First-principles data

2H-SiC (space group P63mc), C vacancy by r2SCAN with HSE06 band edges => charge-state transition level (2+/1+) referenced to the VBM 1.66 eV, charge-state transition level (2+/1+) under the CBM 1.50 eV, charge-state transition level (1+/0) referenced to the VBM 1.89 eV, charge-state transition level (1+/0) under the CBM 1.27 eV, charge-state transition level (0/1-) referenced to the VBM 2.66 eV, charge-state transition level (0/1-) under the CBM 0.50 eV
HfP₂S₈ (space group C2/m) by r2SCAN+rVV10 => conduction-band effective mass 0.92 m_e
CaMg₃(CO₃)₄ (space group R32), native Mg interstitial (Mgᵢ) by r2SCAN with HSE06 band edges (remark: further charges may be stable) => unpaired electron count at charge +2 0.00, unpaired electron count at charge +1 1, unpaired electron count at charge 0 0.00
a-Ti₅₈Ca₂₄W₆Si₁₂ (at.%) by r2SCAN (remark: a learned potential made the glass; the alloy has partly unmixed) => specific heat capacity in the harmonic approximation at 500 K 0.469 J/g·K, specific heat capacity in the harmonic approximation at 600 K 0.473 J/g·K
Y₃RhPd₂In₃ (space group P6̄2m) by r2SCAN => elastic constant C11 130 GPa, elastic constant C12 87.6 GPa, elastic constant C13 85.9 GPa, elastic constant C33 106 GPa, elastic constant C44 40.9 GPa
RbSrInTe₃ (space group Cmcm) by r2SCAN+rVV10 => mean Bader atomic volume of rubidium 30.4 Å³, mean Bader atomic volume of strontium 20.3 Å³, mean Bader atomic volume of indium 23.9 Å³, mean Bader atomic volume of tellurium 53.2 Å³
magnesium indium telluride (space group I4̄) by r2SCAN+rVV10 and r2SCAN => mean polar LO phonon energy 22 meV
VAuAl (space group P4/nmm) by r2SCAN => ω_p 4.03 eV, root-mean-square Fermi velocity 4.53 ×10⁵ m/s, ρ_0 × λ 15.7 ×10⁻¹⁶ Ω m², ω_p,min 1.51 eV, maximum plasma frequency 4.82 eV, product of resistivity and electron mean free path along the most favourable axis 11.2 ×10⁻¹⁶ Ω m²
Ba₂Sr (space group Immm) by r2SCAN => μ_0M_s 0.005 T, spin polarization P at the Fermi energy 52 %
CaAlGe2 (space group P-3m1) by r2SCAN => elastic constant C11 133 GPa, elastic constant C12 41.4 GPa, elastic constant C13 29.7 GPa, elastic constant C33 88.8 GPa, elastic constant C44 40.7 GPa, elastic constant C14 10.9 GPa
SrPt₃Al₂ (space group P6/mmm), neutral vacant Sr site (VSr), Sr-rich by r2SCAN => formation energy before relaxation 3.81 eV, change in total magnetic moment 0.0 Bohr magnetons
CaLa5Ag6 (space group Cmmm) by r2SCAN => 450 nm reflectance 44 %, 550 nm reflectance 55 %, 633 nm reflectance 48 %, 650 nm reflectance 49 %
stannous sulfate (space group P1̄) by r2SCAN+rVV10 => Sn-projected mean phonon frequency 104 1/cm, S-projected mean phonon frequency 675 1/cm, O-projected mean phonon frequency 484 1/cm
GaBiSe (space group C2/m) by MS0 (remark: doubtful: it includes the strain energy of another functional's geometry) => formation energy per atom -0.3 eV/atom
Ag₈AuZn₂ (space group C2/m) by r2SCAN (remark: metallic, and in good metals electrons carry most of the heat) => bulk modulus divided by modulus of rigidity 4.17, speed of sound (longitudinal) 3.65 km s⁻¹, transverse acoustic velocity 1.56 km s⁻¹, Debye velocity 1.76 km s⁻¹, θ_Debye 205 K, κ_min 0.58 W/(m K)
Ba₂OSe (space group P4/nmm) by LAK => calculated band gap E_g 2.6 eV